r2SCAN+D3(BJ) run on SrO4Br2 [Ccce] finished: volume of the conventional unit cell (28 atoms) = 473.9 Å³
r2SCAN meta-GGA run on strontium lanthanum iron oxide (Sr2LaFe2O7) [Cmme] finished: volume of the conventional unit cell = 606.2 Å³, number of atoms in the cell = 48, volume per atom = 12.63 Å³
DFT-LDA run on MgCdSSe [R3m] finished: volume of the conventional unit cell (hexagonal axes) = 234.1 Å³, number of formula units Z = 3
PET-OMat-S (machine-learned potential) run on iron vanadium oxide (FeVO4) [Cmmm] finished: volume of the conventional unit cell (12 atoms) = 125.9 Å³
r2SCAN meta-GGA run on zirconium silicide (Zr5Si3) [I4/mcm] finished: volume of the conventional unit cell (Z = 4) = 607.7 Å³
DFT (PBEsol) run on barium gallium oxide (Ba3Ga2O6) [I4/mmm] finished: volume of the conventional unit cell (22 atoms) = 333.9 Å³, volume per atom = 15.18 Å³
DFT (PBE) run on yttrium gold germanide (YAuGe) [P6_3mc] finished: volume of the conventional unit cell = 127.4 Å³, number of atoms in the cell = 6
mBEEF run on intermetallic MgYAuAg [F-43m] finished: volume of the conventional unit cell (Z = 4) = 329.5 Å³
MACE-MPA-0 (machine-learned potential) run on silver thallium bismuth chloride (Ag2TlBiCl6) [R3] finished: volume of the conventional unit cell (hexagonal axes, Z = 3) = 895.8 Å³
r2SCAN meta-GGA run on hexagonal LaBr3 finished: volume of the conventional unit cell = 254.4 Å³, number of atoms in the cell = 8
PET-OMat-S (machine-learned potential) run on Sn4SbAs2 [Fmm2] finished: volume of the conventional unit cell = 881.2 Å³, number of atoms in the cell = 28
MACE-MPA-0 (machine-learned potential) run on Cs3Au2Cl2Br3 [I4/mmm] finished: volume of the conventional unit cell (20 atoms) = 791.4 Å³, volume per atom = 39.57 Å³
r2SCAN+rVV10 run on TbIrSe3 [Pnma] finished: volume of the conventional unit cell = 419.0 Å³, number of formula units Z = 4, volume per atom = 20.95 Å³
r2SCAN meta-GGA run on Sc3Rh4Ga2 [P-3m1] finished: volume of the conventional unit cell (9 atoms) = 140.4 Å³
r2SCAN meta-GGA run on tantalum nitride (TaN) [I4_1md] finished: volume of the conventional unit cell = 86.58 Å³, number of formula units Z = 4
r2SCAN meta-GGA run on potassium gold carbide (K7AuC58) [P2/m] finished: volume of the conventional unit cell (Z = 1) = 865.9 Å³
DFT (PBE) run on La6Fe6As12P5 [Fmm2] finished: volume of the conventional unit cell (116 atoms) = 2352 Å³
WC run on zirconium vanadium nitride (ZrVN) [P3m1] finished: volume of the conventional unit cell = 39.27 Å³, number of formula units Z = 1, volume per atom = 13.09 Å³
HSE06 hybrid DFT run on intermetallic Ta2V [I4/mmm] finished: volume of the conventional unit cell = 99.06 Å³, number of atoms in the cell = 6
MS2 run on intermetallic MgYPdAu [F-43m] finished: volume of the conventional unit cell (Z = 4) = 311.5 Å³
r2SCAN meta-GGA run on Ge5Te6 [R-3m] finished: volume of the conventional unit cell (hexagonal axes, Z = 3) = 914.4 Å³, volume per atom = 27.71 Å³
DFT (PBE) run on intermetallic Cr2PdPt [P4/mmm] finished: volume of the conventional unit cell (Z = 1) = 57.00 Å³
DFT (PBEsol) run on indium gallium aluminum arsenide (InGaAlAs3) [Cm] finished: volume of the conventional unit cell (12 atoms) = 293.6 Å³
GAM run on intermetallic MnCo3 [P6_3/mmc] finished: volume of the conventional unit cell = 96.58 Å³, number of formula units Z = 2, volume per atom = 12.07 Å³